Simulation summary

hybrid DFT (HSE06) run on Ag2NpO10P2 (C2/m, monoclinic) finished: highest Np on-site moment magnitude within atom-centered spheres = 0.80 μ_B, highest Ag on-site moment magnitude within atom-centered spheres = 0.54 μ_B, highest O on-site moment magnitude within atom-centered spheres = 0.18 μ_B
r²SCAN+U run on FeMgP4O12 (C2/c, monoclinic), at 300 kelvin finished: third- to second-order force ratio F_3/F_2 in percent at classical thermal displacements = 13
r²SCAN with HSE06 band edges run on AlInO3 (P63/mmc, hexagonal) (remark: only lower bounds) finished: p-type pinning energy E_pin(p) − E_VBM = 0.68 eV, n-type doping limit (E_CBM − E_F) = -0.75 eV
hybrid DFT (HSE06) run on ZnGeN2 (Pmc21) finished: HSE06 Fermi surface complexity factor for electrons = 1, effective mass m* of electrons along the axis of smallest mass from the HSE06 hybrid functional = 0.21 mₑ, effective mass m* of electrons along the axis of largest mass from the HSE06 hybrid functional = 0.24 mₑ, minimum same-k energy spacing from the lowest conduction band to the next near the conduction band minimum in HSE06 = 2.04 eV, assured HSE06 conduction-band complexity factor = 1, assured m*_DOS,e (HSE06) = 0.22 mₑ
DFT (r2SCAN) run on YAgF4 (I41/amd) finished: ΔE_hull = 50 meV per atom, cohesive energy = 5.09 eV atom⁻¹, volumetric mass density = 5.35 g/cc
DFT (r2SCAN) run on Ca2HoSbO6 (R3) (remark: 4f levels left out) finished: ΔE_hull = 0.0 meV per atom, volumetric mass density = 5.75 g/cc, DFT+SOC formation energy = -2.937 eV atom⁻¹
DFT (r2SCAN) run on Cu3Se2Br (Cc, monoclinic) finished: formation enthalpy = -0.25 eV atom⁻¹
r²SCAN+rVV10 with HSE06 band edges run on Fm-3m CaF2(110) on P-4m2 Si3Ge(112) [diamond structure (110)] finished: valence band offset E_v(CaF2) − E_v(Si3Ge) = -6.83 eV, conduction band offset E_c(CaF2) − E_c(Si3Ge) = 1.84 eV